Calculated properties

[rMS-RPBEl] Mg₂HfAsO₆ (space group R3): computed E_gap = 0.00 eV
[HSE06] Ba3In2O5Te (space group P4/mmm): E_form = -2.10 eV/atom
[HSE06] Tl₂HgNp₃O₁₂ (space group C2/m): computed E_gap = 2.62 eV
[r2SCAN+rVV10] hexagonal GaN (10-10)/SiC (110) (F-43m) stack, fit 3: W_sep = 2.85 J/m², minimum distance across the interface d_min = 1.59 Å, interface dipole = -0.875 eV
[r2SCAN] K₃Na₄Hg₄ (space group Immm): D(EF) = 0.37 per eV per atom
[r2SCAN] La₆N₂Se₃S (space group C2/m) (remark: metallic, and in good metals electrons carry most of the heat): K/G = 1.89, P-wave velocity VP = 4.81 km/s, shear wave velocity = 2.68 km/s, average sound velocity = 2.98 km/s, Debye temp. = 306 K, minimum lattice contribution to the thermal conductivity = 0.67 W/mK
[PBEsol] KCrOsO6 (space group P312), (11-20) surface, 10.2 Å film (remark: not the ground state): E_surf = 0.07 J/m²
[r2SCAN+rVV10 with HSE06 band edges] SnSiSe3 (space group P21/c), Se on Sn's site, in the growth that favours it most (remark: further charges may be stable): defect formation energy at the valence band maximum (q = +2) = 1.38 eV, defect formation energy at the valence band maximum (q = +1) = 1.62 eV, defect formation energy at the valence band maximum (q = 0) = 1.69 eV, defect formation energy at the valence band maximum (q = -2) = 3.51 eV
[r2SCAN] Hf3Ta2Ge3 (space group P63/mcm): absolute value of eQV_zz/h at the tantalum nucleus = 1251 MHz, maximum tantalum nuclear quadrupole resonance (NQR) frequency = 268 MHz, principal EFG component Vzz at the Ge site = 5.99 ×10²¹ V/m², EFG asymmetry parameter η at the Ge site = 0.33, absolute value of eQV_zz/h at the germanium nucleus = 28.4 MHz, maximum germanium nuclear quadrupole resonance (NQR) frequency = 4.69 MHz
[r2SCAN with HSE06 band edges] Sr2Ge3O8 (space group C2/m), interstitial O, in the growth that favours it most: E_form (EF at midgap) = 2.00 eV
[r2SCAN] Fe₂Rh₃Ir₄ (space group C2/m): DOS at the Fermi level (SOC included) = 0.90 per eV per atom, cohesive energy with SOC = 5.69 eV/atom
[r2SCAN] Pd6SnSb (space group P4/mmm): plasma energy ħω_p = 3.77 eV, root-mean-square Fermi velocity = 4.36 ×10⁵ m/s, ρλ = 16.8 ×10⁻¹⁶ Ω m², minimum plasma frequency = 3.25 eV, ħω_p (max) = 4.00 eV, ρλ along the most favorable axis = 14.5 ×10⁻¹⁶ Ω m²
[r2SCAN] MnRh₂In₄ (space group P4/mmm): elastic stiffness coefficient c33 = 141.1 GPa, elastic stiffness coefficient c44 = 67.39 GPa, maximum local spin moment = 3.951 μB, Poisson's ratio (Hill) = 0.330, longitudinal wave speed cL in a polycrystal = 4.380 km/s, transverse acoustic velocity vT in polycrystalline form = 2.207 km/s
[r2SCAN+DMFT at 600 K with a fixed double counting] Mn6Fe7 (space group R-3m): DMFT luminous transmittance of a 10 nm thick metallic film = 17 %, PM-phase bandgap Eg in the DMFT calculation of optical spectra = 0.0 eV, DMFT optical spectral weight below 0.5 eV relative to band theory = 56 %, DMFT-calculated linear absorption coefficient for 5000 nm light = 29.4 per μm, reflectance at a wavelength of 5000 nm from dynamical mean-field theory = 84 %, solar-weighted absorptance of a smooth, flat surface from dynamical mean-field theory = 32 %
[r2SCAN] Sr₂Ru₅Ga₉ (space group I4/mmm): ρλ along the worst axis = 33.5 ×10⁻¹⁶ Ω m²
[r2SCAN with HSE06 band edges] Co₂Si on Si (111), with Pt segregation (remark: this method failed its lab check): n-type barrier height = 0.56 eV, p-type barrier height = 0.56 eV
[PET-OMat-S (machine-learned potential)] Pt₂Al (space group Pnma), (100)-plane biaxial strain: +1.5%: E_strain = 6.344 meV atom⁻¹, ⟨σ∥⟩ (tension positive) = 4.462 GPa
[r2SCAN] (110)-oriented alpha-Cu₂P₂O₇ surface (space group C2/c), 3 O termination above Cu: E_surf = 0.58 J/m²
[r2SCAN+rVV10] CrV2W3O17 (space group P1): net magnetic moment μ = 0.00 μB/atom
[r2SCAN] double perovskite Cs₂NaInF₆: nearest-neighbour In–F distance = 2.09 Å, nearest-neighbour Na–F distance = 2.35 Å, nearest-neighbour Cs–F distance = 3.14 Å
[r2SCAN] Ba₂Pt₆SnSb (space group C2/m): spectral width of the indefinite-permittivity range = 0.00 eV, mean interband ε″ (800–2500 nm) = 29
[r2SCAN+rVV10] MgHfBr6 (space group R-3), (10-11) surface: CO adsorption energy with the functional used in this calculation = -0.154 eV, CO bond distance in the adsorbed state = 1.128 Å
[r2SCAN+rVV10] AuAlS2 (space group Pccm): E_exf per unit area = 17.7 meV/Å², per-atom exfoliation energy = 86 meV atom⁻¹, interlayer binding energy for an energetically more favourable stacking = 20.7 meV/Å²
[MACE-MPA-0 (machine-learned potential)] HfPdNiZn (space group F-43m): cell volume per atom = 15.3 Å³/atom